DFT results

formula	symmetry	method	remark	B/G ratio	compressional wave velocity [km s⁻¹]	S-wave velocity VS [km s⁻¹]	average sound velocity [km s⁻¹]	θ_Debye [K]	minimum lattice thermal conductivity κ_min [W/(m K)]
CaPtAgGa2	P4/nmm	DFT (r2SCAN)	metallic, and in good metals electrons carry most of the heat	4.20	3.77	1.60	1.81	200	0.53
hexagonal MnPt3	P6_3/mmc	DFT (r2SCAN)	metallic, and in good metals electrons carry most of the heat	3.00	4.24	2.04	2.29	276	0.76
monoclinic C10H8Cl2HgN2S2	C2/c	r²SCAN+rVV10	-	2.76	2.66	1.32	1.48	184	0.52
Ca3In2As4	Pnnm	r²SCAN+rVV10	-	1.53	4.52	2.67	2.96	299	0.63
Cu2ZnF8	P21/c	DFT (r2SCAN)	-	2.14	4.08	2.19	2.45	319	0.90
monoclinic Zr2Al3Si2	C2/m	DFT (r2SCAN)	metallic, and in good metals electrons carry most of the heat	1.69	7.07	4.07	4.52	526	1.3
C13H12MnN8	P-1	r²SCAN+rVV10	-	2.87	3.24	1.58	1.78	246	0.77
orthorhombic RhPt2Cu	Cmmm	DFT (r2SCAN)	metallic, and in good metals electrons carry most of the heat	2.35	4.87	2.54	2.84	350	0.95
Ba2AgZnSn2	P-6m2	DFT (r2SCAN)	metallic, and in good metals electrons carry most of the heat	1.71	3.47	1.99	2.21	206	0.41
Eu2Pt2In	C2/c	DFT (r2SCAN)	metallic, and in good metals electrons carry most of the heat	2.61	3.20	1.61	1.81	187	0.43
orthorhombic Sr3AgAl4	Pmmn	DFT (r2SCAN)	metallic, and in good metals electrons carry most of the heat	3.33	3.89	1.80	2.03	197	0.44
tetragonal Sc2CoAu	P4/mmm	DFT (r2SCAN)	metallic, and in good metals electrons carry most of the heat	2.04	4.70	2.56	2.86	327	0.81
Eu3GaP3	Cmce	r²SCAN+rVV10	metallic, and in good metals electrons carry most of the heat	1.74	4.10	2.34	2.60	268	0.58
cubic Ca3NF3	Pm-3m	DFT (r2SCAN)	-	1.43	7.38	4.44	4.91	585	1.4
hexagonal CaRh6Si4	P-6m2	DFT (r2SCAN)	metallic, and in good metals electrons carry most of the heat	2.22	6.40	3.40	3.80	465	1.2
rhombohedral YFeF6	R-3	r²SCAN+U	-	0.46	3.24	2.42	2.60	308	0.71
monoclinic La2ZnIn2	C2/m	DFT (r2SCAN)	metallic, and in good metals electrons carry most of the heat	1.72	3.78	2.16	2.40	234	0.48
RbRh5S8	C2/m	DFT (r2SCAN)	-	2.16	4.82	2.57	2.88	322	0.78
tetragonal Ba3Ir2O7	I4/mmm	DFT (r2SCAN)	metallic, and in good metals electrons carry most of the heat	2.29	5.05	2.66	2.97	363	0.97
monoclinic C16H36Ag2N4O5	C2	r²SCAN+rVV10	-	3.73	3.20	1.42	1.61	234	0.81
tetragonal SrZn3Ga	I4mm	DFT (r2SCAN)	metallic, and in good metals electrons carry most of the heat	1.89	4.13	2.30	2.56	281	0.66
hexagonal Zr6PtAs2	P-62m	DFT (r2SCAN)	metallic, and in good metals electrons carry most of the heat	1.92	5.28	2.93	3.26	356	0.84
monoclinic Rh3AuGe4	Pm	DFT (r2SCAN)	metallic, and in good metals electrons carry most of the heat	2.19	4.90	2.61	2.91	345	0.89
trigonal BaSrCaMgSi2O8	P3m1	DFT (r2SCAN)	-	1.63	6.81	3.96	4.39	560	1.5